Simulation summary

Within PET-OMAD-S (machine-learned potential), SnPbGe₃Si₃ (Pm) (biaxially strained by -1% in the (001) plane) is found to have a lowest optical phonon at the zone centre (negative if imaginary) of 38.15 cm⁻¹. Im3̄m Ta(110) on top of Pbca PdSe₂(001) was studied in r²SCAN+rVV10 with HSE06 band edges (remark: this method failed a lab check: a barrier's change between two metals on one substrate), where its hole barrier equals 0.21 eV.